{"compound": "ordered Hf0.5Ti0.5N", "space_group": "R-3m", "method": "r2SCAN meta-GGA", "elastic constant C11 [GPa]": 498, "elastic constant C12 [GPa]": 147, "elastic constant C13 [GPa]": 175, "elastic constant C33 [GPa]": 480, "elastic constant C44 [GPa]": 203, "elastic constant C14 [GPa]": 33.7}
{"compound": "CaIrGaSn", "space_group": "Amm2", "method": "r2SCAN meta-GGA", "elastic constant C11 [GPa]": 115, "elastic constant C12 [GPa]": 89.1, "elastic constant C13 [GPa]": 39.6, "elastic constant C22 [GPa]": 162, "elastic constant C23 [GPa]": 45.3, "elastic constant C33 [GPa]": 94.6}
{"compound": "Hf2V3P2", "space_group": "C2/m", "method": "r2SCAN meta-GGA", "elastic constant C44 [GPa]": 129, "elastic constant C55 [GPa]": 113, "elastic constant C66 [GPa]": 137, "elastic constant C15 [GPa]": 1.8, "elastic constant C25 [GPa]": 10.1, "elastic constant C35 [GPa]": 11.8}
{"compound": "Ba2Zn2As3", "space_group": "C2/m", "method": "r²SCAN+rVV10", "elastic constant C44 [GPa]": 41.0, "elastic constant C55 [GPa]": 36.1, "elastic constant C66 [GPa]": 27.8, "elastic constant C15 [GPa]": -7.8, "elastic constant C25 [GPa]": 2.1, "elastic constant C35 [GPa]": -1.8}
{"compound": "Y5Mg4Ga", "space_group": "P4/mmm", "method": "r2SCAN meta-GGA", "elastic constant C11 [GPa]": 68.0, "elastic constant C12 [GPa]": 36.3, "elastic constant C13 [GPa]": 40.2, "elastic constant C33 [GPa]": 63.3, "elastic constant C44 [GPa]": 51.4, "elastic constant C66 [GPa]": 43.2}
{"compound": "Tl2Zr(AsO4)2", "space_group": "P-3", "method": "r2SCAN meta-GGA", "elastic constant C11 [GPa]": 62.4, "elastic constant C12 [GPa]": 14.1, "elastic constant C13 [GPa]": 38.3, "elastic constant C33 [GPa]": 81.7, "elastic constant C44 [GPa]": 3.5, "elastic constant C14 [GPa]": -0.3}
{"compound": "LiNbO3-type LiOsO3", "space_group": "R3c", "method": "r2SCAN meta-GGA", "elastic constant C11 [GPa]": 295, "elastic constant C12 [GPa]": 68.3, "elastic constant C13 [GPa]": 138, "elastic constant C33 [GPa]": 276, "elastic constant C44 [GPa]": 133, "elastic constant C14 [GPa]": -48.1}
{"compound": "Ba6AuZn5", "space_group": "Cmmm", "method": "r2SCAN meta-GGA", "elastic constant C44 [GPa]": 15.8, "elastic constant C55 [GPa]": 16.7, "elastic constant C66 [GPa]": 13.5}
{"compound": "Cu4ZnFeGe2S8", "space_group": "Amm2", "method": "r2SCAN meta-GGA", "elastic constant C44 [GPa]": 49.2, "elastic constant C55 [GPa]": 49.2, "elastic constant C66 [GPa]": 20.3}
{"compound": "ordered Sr0.5Ca0.5", "space_group": "Pmmn", "method": "r2SCAN meta-GGA", "elastic constant C11 [GPa]": 28.0, "elastic constant C12 [GPa]": 13.4, "elastic constant C13 [GPa]": 2.9, "elastic constant C22 [GPa]": 16.3, "elastic constant C23 [GPa]": 13.3, "elastic constant C33 [GPa]": 26.0}
{"compound": "BaIrCuAl5", "space_group": "Imm2", "method": "r2SCAN meta-GGA", "elastic constant C44 [GPa]": 48.6, "elastic constant C55 [GPa]": 52.4, "elastic constant C66 [GPa]": 74.6}
{"compound": "CrAsTe", "space_group": "P213", "method": "r²SCAN and PBEsol+U", "elastic constant C11 [GPa]": 164, "elastic constant C12 [GPa]": 33.3, "elastic constant C44 [GPa]": 49.0}
{"compound": "Cu3NbTeSe3", "space_group": "R3m", "method": "r2SCAN meta-GGA", "elastic constant C11 [GPa]": 66.9, "elastic constant C12 [GPa]": 18.9, "elastic constant C13 [GPa]": 25.1, "elastic constant C33 [GPa]": 69.2, "elastic constant C44 [GPa]": 28.7, "elastic constant C14 [GPa]": 3.4}
{"compound": "Ca2CrN3", "space_group": "P-1", "method": "r2SCAN meta-GGA", "elastic constant C45 [GPa]": -2.5, "elastic constant C46 [GPa]": -2.4, "elastic constant C56 [GPa]": -8.7}
{"compound": "Cs6U5O12(AsO4)4", "space_group": "P-1", "method": "r2SCAN meta-GGA", "elastic constant C11 [GPa]": 39.6, "elastic constant C12 [GPa]": 11.1, "elastic constant C13 [GPa]": 18.8, "elastic constant C22 [GPa]": 90.8, "elastic constant C23 [GPa]": 46.3, "elastic constant C33 [GPa]": 90.7}
{"compound": "C20H14CdO10", "space_group": "P-1", "method": "r²SCAN+rVV10", "elastic constant C11 [GPa]": 40.3, "elastic constant C12 [GPa]": 13.8, "elastic constant C13 [GPa]": 21.5, "elastic constant C22 [GPa]": 28.8, "elastic constant C23 [GPa]": 8.1, "elastic constant C33 [GPa]": 68.4}
{"compound": "HoTe2O5Cl", "space_group": "P-1", "method": "r²SCAN+rVV10", "elastic constant C24 [GPa]": 1.1, "elastic constant C25 [GPa]": 0.6, "elastic constant C26 [GPa]": 19.3, "elastic constant C34 [GPa]": 1.6, "elastic constant C35 [GPa]": 3.1, "elastic constant C36 [GPa]": 1.6}
{"compound": "Ba2Mn(PO4)2", "space_group": "P2_1/c", "method": "r²SCAN+U", "elastic constant C44 [GPa]": 42.5, "elastic constant C55 [GPa]": 34.8, "elastic constant C66 [GPa]": 22.7, "elastic constant C15 [GPa]": -2.6, "elastic constant C25 [GPa]": 0.1, "elastic constant C35 [GPa]": 2.0}
{"compound": "BaHo2S4", "space_group": "Pnma", "method": "r²SCAN+rVV10", "elastic constant C44 [GPa]": 44.1, "elastic constant C55 [GPa]": 31.3, "elastic constant C66 [GPa]": 37.5}
{"compound": "CoAl2", "space_group": "P4/mmm", "method": "r2SCAN meta-GGA", "elastic constant C11 [GPa]": 288, "elastic constant C12 [GPa]": 34.0, "elastic constant C13 [GPa]": 50.6, "elastic constant C33 [GPa]": 371, "elastic constant C44 [GPa]": 58.1, "elastic constant C66 [GPa]": 58.1}
{"compound": "Sn2Ge4Te7", "space_group": "R-3m", "method": "r²SCAN+rVV10", "elastic constant C11 [GPa]": 68.6, "elastic constant C12 [GPa]": 30.1, "elastic constant C13 [GPa]": 26.7, "elastic constant C33 [GPa]": 36.1, "elastic constant C14 [GPa]": 6.3}
{"compound": "RhInSn3", "space_group": "C2/m", "method": "r2SCAN meta-GGA", "elastic constant C11 [GPa]": 118, "elastic constant C12 [GPa]": 50.3, "elastic constant C13 [GPa]": 65.5, "elastic constant C22 [GPa]": 140, "elastic constant C23 [GPa]": 41.5, "elastic constant C33 [GPa]": 130}
{"compound": "SmN", "space_group": "Fm-3m", "method": "r2SCAN meta-GGA", "elastic constant C11 [GPa]": 319, "elastic constant C12 [GPa]": 77.0, "elastic constant C44 [GPa]": 109}
{"compound": "BaNiCuAl5", "space_group": "Imm2", "method": "r2SCAN meta-GGA", "elastic constant C44 [GPa]": 55.7, "elastic constant C55 [GPa]": 59.4, "elastic constant C66 [GPa]": 78.7}
{"compound": "YScTeO6", "space_group": "P-31c", "method": "r2SCAN meta-GGA", "elastic constant C11 [GPa]": 282, "elastic constant C12 [GPa]": 127, "elastic constant C13 [GPa]": 101, "elastic constant C33 [GPa]": 174, "elastic constant C44 [GPa]": 84.1, "elastic constant C15 [GPa]": 17.8}
{"compound": "RhTeCl", "space_group": "C2/m", "method": "r²SCAN+rVV10", "elastic constant C11 [GPa]": 41.6, "elastic constant C12 [GPa]": 15.7, "elastic constant C13 [GPa]": 32.0, "elastic constant C22 [GPa]": 106, "elastic constant C23 [GPa]": 38.8, "elastic constant C33 [GPa]": 79.7}
{"compound": "MnTaS4", "space_group": "C2/m", "method": "r²SCAN+rVV10", "elastic constant C46 [GPa]": -12.2}
{"compound": "Ca2FeRh2", "space_group": "Immm", "method": "r2SCAN meta-GGA", "elastic constant C44 [GPa]": 24.7, "elastic constant C55 [GPa]": 30.0, "elastic constant C66 [GPa]": 43.7}
{"compound": "Sc4Rh3Pd", "space_group": "P4/mmm", "method": "r2SCAN meta-GGA", "elastic constant C11 [GPa]": 224, "elastic constant C12 [GPa]": 86.3, "elastic constant C13 [GPa]": 119, "elastic constant C33 [GPa]": 182, "elastic constant C44 [GPa]": 55.0, "elastic constant C66 [GPa]": 49.9}
{"compound": "TiW7", "space_group": "P4/mmm", "method": "r2SCAN meta-GGA", "elastic constant C11 [GPa]": 464, "elastic constant C12 [GPa]": 222, "elastic constant C13 [GPa]": 189, "elastic constant C33 [GPa]": 495, "elastic constant C44 [GPa]": 123, "elastic constant C66 [GPa]": 151}
{"compound": "Fe4Zn", "space_group": "Fmmm", "method": "r2SCAN meta-GGA", "elastic constant C44 [GPa]": 35.4, "elastic constant C55 [GPa]": 92.2, "elastic constant C66 [GPa]": 118}
{"compound": "CuAgAu4Zn2", "space_group": "R-3m", "method": "r2SCAN meta-GGA", "elastic constant C11 [GPa]": 190, "elastic constant C12 [GPa]": 122, "elastic constant C13 [GPa]": 104, "elastic constant C33 [GPa]": 180, "elastic constant C44 [GPa]": 17.3, "elastic constant C14 [GPa]": -21.6}